(Zr0.69Si0.26Hf0.05)O2 glass | r²SCAN+rVV10 (remark: a learned potential made the glass) | electronic dielectric constant: 3.98 | static relative permittivity: 17.1